With r²SCAN, we obtain for NiRhP (P4/nmm) an electric field gradient Vzz at P of -2.10 ×10²¹ V/m² and an EFG asymmetry parameter η at the P site of 0.00.